DFT results

Pd14NbSb in P4/mmm, tetragonal
functional: r2SCAN meta-GGA
size of the Sb NMR quadrupolar coupling C_Q: 62.9 MHz
highest pure quadrupole resonance frequency of antimony: 18.9 MHz

In2IrSc in Cmcm, orthorhombic
functional: r2SCAN meta-GGA
size of the In NMR quadrupolar coupling C_Q: 195 MHz
highest pure quadrupole resonance frequency of indium: 32.4 MHz

Ga3PtSr2 in P63/mmc, hexagonal
functional: r2SCAN meta-GGA
size of the Ga NMR quadrupolar coupling C_Q: 26.3 MHz
highest pure quadrupole resonance frequency of gallium: 13.2 MHz

Al3Fe2Y3O12 in Ia-3d, cubic
functional: r2SCAN+U
size of the Al NMR quadrupolar coupling C_Q: 5.72 MHz
highest pure quadrupole resonance frequency of aluminum: 1.72 MHz
V_zz at the O nucleus: 2.68 ×10²¹ V/m²
quadrupole asymmetry parameter for oxygen: 0.84
size of the O NMR quadrupolar coupling C_Q: 1.66 MHz
highest pure quadrupole resonance frequency of oxygen: 0.451 MHz

VCoRhGe in I-4m2
functional: r2SCAN meta-GGA
size of the Ge NMR quadrupolar coupling C_Q: 22.5 MHz
highest pure quadrupole resonance frequency of germanium: 3.76 MHz

SnMn2Zr2 in Cmmm, orthorhombic
functional: r2SCAN meta-GGA
size of the Mn NMR quadrupolar coupling C_Q: 18.6 MHz
highest pure quadrupole resonance frequency of manganese: 5.12 MHz
V_zz at the Sn nucleus: 15.3 ×10²¹ V/m²
quadrupole asymmetry parameter for tin: 0.13

MoLu6Sb2 in P-62m, hexagonal
functional: r2SCAN+rVV10
size of the Sb NMR quadrupolar coupling C_Q: 0.583 MHz
highest pure quadrupole resonance frequency of antimony: 0.175 MHz

V5B2Sb in I4/mcm
functional: r2SCAN meta-GGA
size of the Sb NMR quadrupolar coupling C_Q: 111 MHz
highest pure quadrupole resonance frequency of antimony: 33.4 MHz

CuPdTi in Pnma, orthorhombic
functional: r2SCAN meta-GGA
size of the Pd NMR quadrupolar coupling C_Q: 95.7 MHz
highest pure quadrupole resonance frequency of palladium: 28.1 MHz
V_zz at the Cu nucleus: -1.19 ×10²¹ V/m²
quadrupole asymmetry parameter for copper: 0.03
size of the Cu NMR quadrupolar coupling C_Q: 6.31 MHz
highest pure quadrupole resonance frequency of copper: 3.15 MHz

trimagnesium diarsenide (Mg3As2) in R-3c, rhombohedral
functional: r2SCAN meta-GGA
size of the As NMR quadrupolar coupling C_Q: 7.62 MHz
highest pure quadrupole resonance frequency of arsenic: 3.81 MHz

BiBa4SbO in Cmcm, orthorhombic
functional: r2SCAN+rVV10
size of the Sb NMR quadrupolar coupling C_Q: 66.1 MHz
highest pure quadrupole resonance frequency of antimony: 18.2 MHz
V_zz at the O nucleus: 4.59 ×10²¹ V/m²
quadrupole asymmetry parameter for oxygen: 0.00
size of the O NMR quadrupolar coupling C_Q: 2.84 MHz
highest pure quadrupole resonance frequency of oxygen: 0.852 MHz

Ga6In8Mg in R-3, rhombohedral
functional: r2SCAN meta-GGA
size of the Ga NMR quadrupolar coupling C_Q: 9.16 MHz
highest pure quadrupole resonance frequency of gallium: 4.88 MHz

Ga5PdSc in P4/mmm, tetragonal
functional: r2SCAN meta-GGA
size of the Pd NMR quadrupolar coupling C_Q: 4.71 MHz
highest pure quadrupole resonance frequency of palladium: 1.41 MHz

KTaP4O13 in P212121, orthorhombic
functional: r2SCAN meta-GGA
size of the Ta NMR quadrupolar coupling C_Q: 305 MHz
highest pure quadrupole resonance frequency of tantalum: 64.6 MHz

Ca2RbCs2Cl7 in I4/mmm, tetragonal
functional: r2SCAN+rVV10
size of the Rb NMR quadrupolar coupling C_Q: 1.52 MHz
highest pure quadrupole resonance frequency of rubidium: 0.759 MHz
V_zz at the Ca nucleus: -0.36 ×10²¹ V/m²
quadrupole asymmetry parameter for calcium: 0.00
size of the Ca NMR quadrupolar coupling C_Q: 0.357 MHz
highest pure quadrupole resonance frequency of calcium: 0.076 MHz

TiHSeCl in R3m
functional: r2SCAN+rVV10
size of the Cl NMR quadrupolar coupling C_Q: 4.95 MHz
highest pure quadrupole resonance frequency of chlorine: 2.48 MHz